First-principles data

1. ZnTi3N2 in P63/mmc: Meep, on r2SCAN wire-grid extinction ratio at 365 nm 20.4 dB, wire-grid transmittance at 365 nm 64 %